Simulation summary

Formula, Space group, Method, Remark, Result
Mg3Zn5S5Se3, P3m1, PET-OMat-S+D3(BJ) (machine-learned potential), -, bulk modulus 64 GPa
MnGeO4, Cmmm, r2SCAN+U, -, bulk over shear modulus 1.80; longitudinal sound speed 8.75 km/s; transverse sound speed 4.94 km/s; mean sound speed 5.49 km/s; Debye temperature 777 K; minimum lattice thermal conductivity 2.3 W/(m K)
rhombohedral ScAlCO(01-12)/cubic Sc2O3(100) interface, -, r2SCAN+rVV10, -, work of separation 1.92 J/m²; shortest distance across 1.80 Å; interface dipole 1.21 eV
Ag(001) on Ni2B(112) (CuAl2 structure), -, r2SCAN+rVV10, -, work of separation 2.58 J/m²; work of adhesion (at most twice the metal's surface energy) 2.58 J/m²; contact angle 6 degrees; spacing 1.63 Å
Co2AsP, P21/m, r²SCAN, -, "electrons per atom (filled shells, P 3p) 3.6; band centre from the Fermi level (filled shells, P 3p) -5.26 eV"
BaTaO3, Pm-3m, r²SCAN, -, shear modulus 100 GPa; Young's modulus 256 GPa; Poisson ratio 0.28; density 8.88 g/cm³; hydrostatic bulk modulus 196 GPa; universal anisotropy index 0.29
In4P2AsSb, R3m, PET-OMat-S (machine-learned potential), -, volume 29.6 Å³/atom
In(101)/Hf-terminated orthorhombic perovskite-structured SrHfO3(010), -, r2SCAN+rVV10, this method failed a lab check: a work of adhesion's change between two substrates, work of separation 0.71 J/m²; work of adhesion (at most twice the metal's surface energy) 0.71 J/m²; contact angle 69 degrees